{"formula": "ThNi2H2", "sg": "P6/mmm", "xc": "r²SCAN", "E above hull [meV atom⁻¹]": 78, "cohesive energy (E_coh) [eV per atom]": 4.37, "density of states at the Fermi level [per eV per atom]": 0.47, "bare electronic specific heat coefficient γ [mJ/(mol K²)]": 5.50, "density ρ [g cm⁻³]": 10.33, "SOC-corrected formation energy [eV per atom]": -0.394}
{"formula": "Ag2RuZr", "sg": "I4/mmm", "xc": "PBEsol+DMFT", "electronic specific heat coefficient [mJ/(mol K²)]": 3.868}
{"formula": "RuCoLa", "sg": "Imma", "xc": "r²SCAN", "E above hull [meV atom⁻¹]": 74, "cohesive energy (E_coh) [eV per atom]": 5.07, "density of states at the Fermi level [per eV per atom]": 0.62, "bare electronic specific heat coefficient γ [mJ/(mol K²)]": 4.38, "density ρ [g cm⁻³]": 9.06}
{"formula": "Ag2MnV2Te6", "sg": "C2/m", "xc": "r²SCAN+rVV10", "E above hull [meV atom⁻¹]": 104, "cohesive energy (E_coh) [eV per atom]": 3.47, "density of states at the Fermi level [per eV per atom]": 0.33, "bare electronic specific heat coefficient γ [mJ/(mol K²)]": 8.6, "density ρ [g cm⁻³]": 6.73, "SOC-corrected formation energy [eV per atom]": -0.316}
{"formula": "VEuSi2O7", "sg": "C2", "xc": "r²SCAN+U", "E above hull [meV atom⁻¹]": 63, "density of states at the Fermi level [per eV per atom]": 0.25, "bare electronic specific heat coefficient γ [mJ/(mol K²)]": 6.6, "density ρ [g cm⁻³]": 4.78}
{"formula": "V2TiP", "sg": "Cmcm", "xc": "r²SCAN", "E above hull [meV atom⁻¹]": 50, "cohesive energy (E_coh) [eV per atom]": 5.19, "density of states at the Fermi level [per eV per atom]": 0.51, "bare electronic specific heat coefficient γ [mJ/(mol K²)]": 4.84, "density ρ [g cm⁻³]": 5.48}
{"formula": "Sr2Pt", "sg": "Fm-3m", "xc": "r²SCAN", "E above hull [meV atom⁻¹]": 0.0, "cohesive energy (E_coh) [eV per atom]": 3.80, "density of states at the Fermi level [per eV per atom]": 0.10, "bare electronic specific heat coefficient γ [mJ/(mol K²)]": 0.72, "density ρ [g cm⁻³]": 6.19, "SOC-corrected formation energy [eV per atom]": -0.676}
{"formula": "LiBF4 (lithium tetrafluoroborate)", "sg": "P3_121", "xc": "r²SCAN", "CV at 50 K [J/(mol K)]": 31.8, "CV at 100 K [J/(mol K)]": 49.2, "CV at 200 K [J/(mol K)]": 79.8, "CV at 298 K [J/(mol K)]": 101.4, "CV at 600 K [J/(mol K)]": 130.8, "CV at 1000 K [J/(mol K)]": 142.2}
{"formula": "GaNi2O4", "sg": "Fd-3m", "xc": "r²SCAN+U", "CV at 50 K [J/(mol K)]": 12.6, "CV at 100 K [J/(mol K)]": 49.7, "CV at 200 K [J/(mol K)]": 107.8, "CV at 298 K [J/(mol K)]": 136.5, "CV at 600 K [J/(mol K)]": 163.1, "CV at 1000 K [J/(mol K)]": 170.1}
{"formula": "CoAl5", "sg": "P-3m1", "case": "on the lattice of PtAl5", "xc": "PBEsol+DMFT", "electronic specific heat coefficient [mJ/(mol K²)]": 15.252}
{"formula": "Ca3Au3Ga2", "sg": "Cmcm", "xc": "r²SCAN", "E above hull [meV atom⁻¹]": 39, "cohesive energy (E_coh) [eV per atom]": 3.53, "density of states at the Fermi level [per eV per atom]": 0.50, "bare electronic specific heat coefficient γ [mJ/(mol K²)]": 9.36, "density ρ [g cm⁻³]": 7.80, "SOC-corrected formation energy [eV per atom]": -0.775}
{"formula": "SnTi3O8", "sg": "P2", "xc": "r²SCAN", "S_vib at 50 K [J/(mol K)]": 6, "S_vib at 100 K [J/(mol K)]": 34, "S_vib at 200 K [J/(mol K)]": 114, "S_vib at 298 K [J/(mol K)]": 192, "S_vib at 600 K [J/(mol K)]": 368, "S_vib at 1000 K [J/(mol K)]": 512}
{"formula": "ZrCe2Ca3N6", "sg": "C2/m", "xc": "r²SCAN", "S_vib at 50 K [J/(mol K)]": 12, "S_vib at 100 K [J/(mol K)]": 60, "S_vib at 200 K [J/(mol K)]": 173, "S_vib at 298 K [J/(mol K)]": 266, "S_vib at 600 K [J/(mol K)]": 456, "S_vib at 1000 K [J/(mol K)]": 605}
{"formula": "AlAsO4 (aluminum arsenate)", "sg": "I-4", "xc": "r²SCAN+rVV10, harmonic", "upper bound over lower bound of the lowest forbidden phonon frequency range (DFT-r2SCAN, 1 if there is none)": 1.08, "ZPVE (r²SCAN) [meV atom⁻¹]": 87.2, "r2SCAN vibrational entropy at 298 K [J/(mol K)]": 105.0}
{"formula": "ordered Hf0.375Zr0.625N", "sg": "R-3m", "xc": "r²SCAN", "E above hull [meV atom⁻¹]": 41, "cohesive energy (E_coh) [eV per atom]": 7.29, "density of states at the Fermi level [per eV per atom]": 0.30, "bare electronic specific heat coefficient γ [mJ/(mol K²)]": 1.42, "density ρ [g cm⁻³]": 9.63, "SOC-corrected formation energy [eV per atom]": -1.922}
{"formula": "PdRh6Hf5", "sg": "Immm", "xc": "r²SCAN", "E above hull [meV atom⁻¹]": 13, "cohesive energy (E_coh) [eV per atom]": 6.64, "density of states at the Fermi level [per eV per atom]": 0.45, "bare electronic specific heat coefficient γ [mJ/(mol K²)]": 12.6, "density ρ [g cm⁻³]": 13.45, "SOC-corrected formation energy [eV per atom]": -0.932}